Calculated properties

Calculations on Ga2BiP (#122) with HSE06 (remark: k-mesh untested) yield a lattice thermal conductivity along a at 300 K by the Boltzmann equation in HSE06 of 12.99 W/(m K), a lattice thermal conductivity along b at 300 K by the Boltzmann equation in HSE06 of 12.99 W/(m K), a lattice thermal conductivity along c at 300 K by the Boltzmann equation in HSE06 of 10.52 W/(m K), a mean lattice thermal conductivity with one isotope of each element at 300 K by the Boltzmann equation in HSE06 of 12.32 W/(m K) and a lattice thermal conductivity in its best direction at 300 K by the Boltzmann equation in HSE06 of 12.99 W/(m K).

Calculations on Mg2GaPN4 (#31) with HSE06 yield a lattice thermal conductivity along a at 300 K by the Boltzmann equation in HSE06 of 46.63 W/(m K), a lattice thermal conductivity along b at 300 K by the Boltzmann equation in HSE06 of 33.27 W/(m K), a lattice thermal conductivity along c at 300 K by the Boltzmann equation in HSE06 of 50.54 W/(m K), a free path beyond which half of the heat is carried at 300 K by the Boltzmann equation in HSE06 of 216.3 nm, a mean lattice thermal conductivity with one isotope of each element at 300 K by the Boltzmann equation in HSE06 of 44.92 W/(m K) and a share of the heat-carrying phonons' scattering that is by four-phonon collisions at 300 K by the Boltzmann equation in HSE06 of 1.9 %.

With HSE06, we obtain for Ruddlesden-Popper Ba2SnO4 (#139) a lattice thermal conductivity along a at 300 K by the Boltzmann equation in HSE06 of 5.74 W/(m K), a lattice thermal conductivity along b at 300 K by the Boltzmann equation in HSE06 of 5.74 W/(m K), a lattice thermal conductivity along c at 300 K by the Boltzmann equation in HSE06 of 4.22 W/(m K), a free path beyond which half of the heat is carried at 300 K by the Boltzmann equation in HSE06 of 30.9 nm, a mean lattice thermal conductivity with one isotope of each element at 300 K by the Boltzmann equation in HSE06 of 5.26 W/(m K) and a share of the heat-carrying phonons' scattering that is by four-phonon collisions at 300 K by the Boltzmann equation in HSE06 of 11.1 %.